Within r2SCAN meta-GGA, monoclinic Pd2V2O7 [C2/c, monoclinic] is found to have a unit cell volume (44 atoms) of 699.2 Å³.
Within BLYP, tetragonal SrIr4P3 [P4/mmm, tetragonal] is found to have a unit cell volume of 146.2 Å³, a number of formula units Z of 1 and a volume per atom of 18.28 Å³.
Within PET-MAD-S 1.6 (machine-learned potential), orthorhombic GaBO2S [Ima2, orthorhombic] is found to have a unit cell volume of 267.1 Å³ and a number of atoms in the cell of 20.
KCdAu3(CN)6 [P312] was studied in r²SCANh, where its unit cell volume (17 atoms) equals 337.6 Å³.
monoclinic Cu2B2S2TeSe [C2, monoclinic] was studied in DFT (PBEsol), where its unit cell volume equals 257.1 Å³ and its number of formula units Z equals 2.
Within DFT (PBE), tetragonal MnAu4 [I4/m, tetragonal] is found to have a unit cell volume of 173.0 Å³ and a number of formula units Z of 2.
Within PET-MAD-S 1.6 (machine-learned potential), tetragonal Zn4Sb2S [I4/mmm, tetragonal] is found to have a unit cell volume of 311.6 Å³ and a number of formula units Z of 2.
orthorhombic HfZr3 [Pmmn, orthorhombic] was studied in r2SCAN meta-GGA, where its unit cell volume equals 185.7 Å³, its number of atoms in the cell equals 8 and its volume per atom equals 23.21 Å³.
ZrPt2S5Se [P3m1] was studied in r²SCAN+D3(BJ), where its unit cell volume (Z = 1) equals 182.5 Å³.
Within MACE-MPA-0 (machine-learned potential), tetragonal Mn2Cu3 [I4/mmm, tetragonal] (remark: not the ground state) is found to have a unit cell volume (Z = 2) of 130.8 Å³ and a volume per atom of 13.08 Å³.
monoclinic GaGeS [C2/m, monoclinic] was studied in rVV10, where its unit cell volume (Z = 4) equals 279.7 Å³.
tetragonal potassium tellurate (K2TeO4) [I4/mmm, tetragonal] was studied in DFT (PBEsol), where its unit cell volume (14 atoms) equals 209.7 Å³.
orthorhombic Al4N3As [Pmm2, orthorhombic] was studied in HSEsol, where its unit cell volume (Z = 1) equals 99.27 Å³.
Within PET-OMat-S (machine-learned potential), orthorhombic In2PAs [Pmc2_1, orthorhombic] is found to have a unit cell volume (8 atoms) of 224.2 Å³.
rhombohedral Sr3ZnS4 [R3m, rhombohedral] was studied in r²SCAN+rVV10, where its unit cell volume (hexagonal axes) equals 618.5 Å³ and its number of formula units Z equals 3.
orthorhombic TaNb3P4 [Pmm2, orthorhombic] was studied in r2SCAN meta-GGA, where its unit cell volume equals 127.7 Å³, its number of formula units Z equals 1 and its volume per atom equals 15.96 Å³.
Within WC, tetragonal B2CTe [I-42d, tetragonal] is found to have a unit cell volume (Z = 4) of 186.2 Å³.
tetragonal TeMoO6 [P4/mbm, tetragonal] was studied in MACE-MPA-0 (machine-learned potential), where its unit cell volume (Z = 2) equals 216.5 Å³.
HfZrSi2 [P4/mmm] was studied in SevenNet-l3i5 (machine-learned potential), where its unit cell volume (4 atoms) equals 78.16 Å³.
Within r2SCAN meta-GGA, rhombohedral MnBi2FeO6 [R-3, rhombohedral] is found to have a unit cell volume (hexagonal axes, 30 atoms) of 358.1 Å³ and a volume per atom of 11.94 Å³.
Within r²SCAN+rVV10, monoclinic AgPd3Cl8 [C2/m, monoclinic] is found to have a unit cell volume (Z = 2) of 558.7 Å³.
Within r2SCAN meta-GGA, tetragonal In2NP [P-4m2, tetragonal] is found to have a unit cell volume of 81.00 Å³ and a number of atoms in the cell of 4.
Within DFT (PBEsol), ZrNb2C2 [Immm] is found to have a unit cell volume of 138.3 Å³, a number of atoms in the cell of 10 and a volume per atom of 13.83 Å³.
rhombohedral In4SiGe3O14 [R-3m, rhombohedral] was studied in r²SCAN+D3(BJ), where its unit cell volume (hexagonal axes) equals 672.0 Å³ and its number of atoms in the cell equals 66.
Within r2SCAN meta-GGA, orthorhombic CaAg4Ge2 [Cmmm, orthorhombic] is found to have a unit cell volume of 273.4 Å³ and a number of atoms in the cell of 14.
hexagonal SnCd3Br8 [P-6m2, hexagonal] was studied in DFT-LDA, where its unit cell volume equals 361.0 Å³ and its number of atoms in the cell equals 12.
Within r2SCAN meta-GGA, α-tin [Fd-3m, cubic] is found to have a unit cell volume (8 atoms) of 281.5 Å³.
tetragonal CdSnSb2 [I-42d, tetragonal] was studied in WC, where its unit cell volume equals 557.7 Å³ and its number of formula units Z equals 4.
Sc2RhZn [Fm-3m] was studied in r2SCAN meta-GGA, where its unit cell volume (Z = 4) equals 279.2 Å³.
Within WC, trigonal Sr2MgS3 [P-3m1, trigonal] is found to have a unit cell volume (Z = 1) of 141.5 Å³ and a volume per atom of 23.59 Å³.
Within HSEsol, tetragonal TiPtAl5 [P4/mmm, tetragonal] is found to have a unit cell volume (7 atoms) of 112.3 Å³ and a volume per atom of 16.04 Å³.
hexagonal MoReSe4 [P-6m2, hexagonal] was studied in rev-vdW-DF2, where its unit cell volume (Z = 1) equals 121.3 Å³.